We ran AM05 on TaNiSi in F-43m, #216 and found that its unit cell volume (Z = 4) is 175.8 Å³. We ran PBE on tantalum disilicide in Fddd, #70 and found that its unit cell volume is 354.7 Å³ and its number of atoms in the cell is 24. We ran PBEsol on Y3ScAl4 in Im-3m, #229 and found that its unit cell volume (Z = 2) is 347.2 Å³. We ran HSE06 on Mg2ZnHgTe4 in Amm2 and found that its unit cell volume is 1051 Å³ and its number of formula units Z is 4. When Mg2PdZnGa in P21/m is calculated with r²SCAN, the unit cell volume (Z = 2) is 169.6 Å³. We ran r²SCAN on CsBrCl4 in P-1 and found that its unit cell volume is 399.6 Å³ and its number of formula units Z is 2. When TaOsSi in P-62m, #189 is calculated with r²SCAN, the unit cell volume is 132.8 Å³ and the number of formula units Z is 3. We ran PET-MAD-S 1.6 (machine-learned potential) on Ba2GaSnAs in P21/m, #11 and found that its unit cell volume (10 atoms) is 361.0 Å³. We ran r²SCAN on Al5As4Sb in Imm2 and found that its unit cell volume is 481.8 Å³ and its number of atoms in the cell is 20. When Ni3Cu in I4/mmm, #139 is calculated with PBEsol, the unit cell volume is 84.65 Å³, the number of atoms in the cell is 8 and the volume per atom is 10.58 Å³. We ran EAM (force field) on AgCu4 in P42/m, #84 and found that its unit cell volume is 264.2 Å³, its number of formula units Z is 4 and its volume per atom is 13.21 Å³. When CGeSi3 in C2/m, #12 is calculated with MACE-MPA-0 (machine-learned potential), the unit cell volume (Z = 4) is 329.6 Å³ and the volume per atom is 16.48 Å³. We ran PBE0 on AuCuS in Cmcm, #63 and found that its unit cell volume (Z = 4) is 231.2 Å³ and its volume per atom is 19.26 Å³. We ran r2SCAN+SOC on Zn2Al in C2/m, #12 and found that its unit cell volume is 180.4 Å³ and its number of atoms in the cell is 12. We ran r²SCAN on Ta2NiAs in P21/m, #11 and found that its unit cell volume is 121.0 Å³ and its number of atoms in the cell is 8. We ran PBEsol on BaZn2Al in R3m, #160 and found that its unit cell volume (hexagonal axes, 12 atoms) is 292.5 Å³. When IrCu in Pm-3m is calculated with HSE12, the unit cell volume (2 atoms) is 25.55 Å³. We ran PET-OMAD-S (machine-learned potential) on LaSi4C4 in P-6m2 and found that its unit cell volume is 163.6 Å³ and its number of formula units Z is 1. We ran MACE-MPA-0 (machine-learned potential) on AlGeTaO6 in P42nm, #102 and found that its unit cell volume (18 atoms) is 184.8 Å³. We ran PBEsol on MgHg2PbS4 in P3m1, #156 and found that its unit cell volume is 427.0 Å³ and its number of atoms in the cell is 16. When Ir3Ge7 in Im-3m is calculated with PET-MAD-S 1.6 (machine-learned potential), the unit cell volume is 662.3 Å³ and the number of formula units Z is 4. We ran PBEsol on PdAl3Bi3 in I4mm, #107 and found that its unit cell volume (14 atoms) is 306.8 Å³. When MgTiSe3 in R-3, #148 is calculated with PBEsol+SOC, the unit cell volume (hexagonal axes) is 649.5 Å³ and the number of formula units Z is 6. When Sb3S3O2 in I4/mmm, #139 is calculated with r2SCAN+D3(BJ), the unit cell volume is 599.5 Å³ and the number of formula units Z is 4.